DFT results

formula, symmetry, theory, remark, result
intermetallic MoPt, P4/mmm, r2SCAN+SOC, -, unit-cell volume 30.26 Å³; number of atoms in the cell 2; volume per atom 15.13 Å³
intermetallic Sc₅Co₄Ga, P4/mmm, DFT (PBEsol), -, unit-cell volume (10 atoms) 152.8 Å³; volume per atom 15.28 Å³
AsTaF₈, Cmmm, PET-MAD-S 1.6+D3(BJ) (machine-learned potential), -, unit-cell volume (Z = 2) 281.3 Å³
intermetallic Ba₄Cu, Cmce, r2SCAN meta-GGA, -, unit-cell volume 1109 Å³; number of atoms in the cell 20
LaKSiO₄, Pnma, r2SCAN meta-GGA, -, unit-cell volume 388.9 Å³; number of formula units Z 4
ZrSiC2, P4/mmm, SevenNet-l3i5 (machine-learned potential), doubtful: it relaxed to a cell whose proportions differ from the given one's by over 8%, unit-cell volume (Z = 1) 46.37 Å³
Ni₂GeSi, Pmn2₁, PET-OMat-S (machine-learned potential), -, unit-cell volume 102.9 Å³; number of formula units Z 2
Al₂CaSiGeO₈, P3, SCAN+rVV10, -, unit-cell volume (13 atoms) 170.7 Å³
Ag2Cu2InSn, I4mm, HSE06 hybrid DFT, -, unit-cell volume (12 atoms) 221.8 Å³
WSTe, R3m, MACE-MPA-0+D3(BJ) (machine-learned potential), -, unit-cell volume (hexagonal axes) 191.1 Å³; number of atoms in the cell 9
ordered In₂Se₀.₂₅S₀.₇₅, Cm, HSE06 hybrid DFT, -, unit-cell volume 611.1 Å³; number of atoms in the cell 24
Al2Cu, I41/amd, PET-OMAD-S (machine-learned potential), -, unit-cell volume 176.2 Å³; number of atoms in the cell 12; volume per atom 14.68 Å³
chalcopyrite AlCuSe₂, -, DFT (PBEsol), -, unit-cell volume 340.4 Å³; number of atoms in the cell 16; volume per atom 21.27 Å³
cesium bromide CsBr, P6₃/mmc, PET-OMAD-S+D3(BJ) (machine-learned potential), -, unit-cell volume (Z = 2) 172.4 Å³
SnVF4, Pna21, r2SCAN+U+rVV10, -, unit-cell volume (24 atoms) 329.0 Å³
lanthanum copper platinum oxide La₂CuPtO₆, P2₁/c, r2SCAN meta-GGA, -, unit-cell volume (Z = 2) 252.2 Å³
platinum palladium silicide PtPdSi₂, Pmc2₁, r2SCAN meta-GGA, -, unit-cell volume 119.6 Å³; number of atoms in the cell 8; volume per atom 14.95 Å³
gadolinium yttrium oxide GdYO₃, Pnma, r2SCAN meta-GGA, -, unit-cell volume 287.2 Å³; number of atoms in the cell 20
sodium oxide Na₂O, Pn3̄m, DFT (PBEsol), -, unit-cell volume (6 atoms) 125.8 Å³
Lu₂O₆S, C2/c, r2SCAN meta-GGA, -, unit-cell volume 403.6 Å³; number of formula units Z 4; volume per atom 11.21 Å³
scandium indium nitride ScIn₂N₃, Cc, MACE-MPA-0 (machine-learned potential), -, unit-cell volume 374.1 Å³; number of formula units Z 4
C₁₆H₁₆N₆O₈, C2, r2SCAN+rVV10, -, unit-cell volume (Z = 2) 863.0 Å³; volume per atom 9.380 Å³
intermetallic NiCo₂Sn₂, P3m1, HSE06 hybrid DFT, -, unit-cell volume (Z = 1) 74.81 Å³
potassium sodium zirconium oxide K₃NaZr₂O₆, C2/m, r2SCAN meta-GGA, -, unit-cell volume 349.4 Å³; number of atoms in the cell 24